LaAgCd [P-6m2] was studied in r2SCAN meta-GGA, where its mass density equals 7.79 g/cc, its energy relative to competing phases equals 0 meV atom⁻¹, its cohesive energy (E_coh) equals 2.98 eV per atom and its D(EF) equals 0.55 per eV per atom.
Ca2Ba [P6_3/mmc] was studied in r2SCAN meta-GGA, where its mass density equals 2.26 g/cc and its cohesive energy (E_coh) equals 2.04 eV per atom.
In experiments on NaSbSe2 (β, NaCl type, high-temperature modification, Fm-3m), the density is 4.73 g/cm³ (X-ray density). Within r2SCAN+rVV10, NaSbSe2 [Fd-3m] is found to have a mass density of 4.98 g/cc, an energy relative to competing phases of 27 meV atom⁻¹ and a cohesive energy (E_coh) of 3.06 eV per atom.
When Ca0.5Th0.5AsO4 (alloy, zircon, I41/amd) is measured, the density is 5.489 g/cm³ (X-ray density from lattice constants). Within r2SCAN meta-GGA, CaThAs2O8 [I-4m2] is found to have a mass density of 5.45 g/cc, an energy relative to competing phases of -48 meV atom⁻¹ and a cohesive energy (E_coh) of 5.59 eV per atom.
IrNaRbO4 [P-1] was studied in r2SCAN meta-GGA, where its mass density equals 5.36 g/cc, its energy relative to competing phases equals -8 meV atom⁻¹ and its cohesive energy (E_coh) equals 4.19 eV per atom.
InSiTe3 [C2/m] was studied in rev-vdW-DF2, where its mass density equals 5.51 g/cc.
Within r2SCAN+rVV10, La(NH2)Te [Pnma] is found to have a mass density of 4.96 g/cc, an energy relative to competing phases of -7 meV atom⁻¹ and a cohesive energy (E_coh) of 4.33 eV per atom.
Ca2B6O11 (dicalcium hexaborate) [P4bm] was studied in r2SCAN meta-GGA, where its mass density equals 3.23 g/cc, its energy relative to competing phases equals 140 meV atom⁻¹ and its cohesive energy (E_coh) equals 6.54 eV per atom.
Within r2SCAN+D4, Lu2CCl2 [R-3m] is found to have a mass density of 7.07 g/cc and an energy relative to competing phases of -51 meV atom⁻¹.
Within r2SCAN+rVV10, InK3Br2Cl2 [Cmmm] is found to have a mass density of 2.90 g/cc, an energy relative to competing phases of 43 meV atom⁻¹ and a cohesive energy (E_coh) of 3.16 eV per atom.
LaTeCl [Pnma] was studied in r2SCAN+rVV10, where its mass density equals 5.92 g/cc, its energy relative to competing phases equals -28 meV atom⁻¹ and its cohesive energy (E_coh) equals 5.05 eV per atom.
When Pd2Ge (P-62m) is measured, the density is 10.69 g/cm³ (Fe2P type, X-ray density). Within r2SCAN meta-GGA, hexagonal Pd2Ge [P-62m] is found to have a mass density of 10.50 g/cc, an energy relative to competing phases of -65 meV atom⁻¹, a cohesive energy (E_coh) of 4.55 eV per atom and a D(EF) of 0.21 per eV per atom.
Within r2SCAN+rVV10, Mn3CoTe4 [I-42m] is found to have a mass density of 5.45 g/cc and a cohesive energy (E_coh) of 3.56 eV per atom.
Within DFT (PBE), Ta4Te [P4/nmm] is found to have a mass density of 13.55 g/cc, a cohesive energy (E_coh) of 7.12 eV per atom and a D(EF) of 0.73 per eV per atom.
Measurements on Na (Im-3m) find a density of 0.97 g/cm³ (bcc) and a = 4.22 Å (bcc). Na (sodium) [Im-3m] was studied in DFT (PBEsol), where its mass density equals 1.052 g/cc, its nearest-neighbor distance averaged over all atoms equals 3.612 Å, its lattice parameter a equals 4.171 Å and its average distance from the Na site to its 8 nearest neighbors equals 3.612 Å.
Within r2SCAN+rVV10, PbRb3Sb3 [Cm] is found to have a mass density of 4.79 g/cc, an energy relative to competing phases of 28 meV atom⁻¹, a cohesive energy (E_coh) of 2.47 eV per atom and a D(EF) of 0.03 per eV per atom.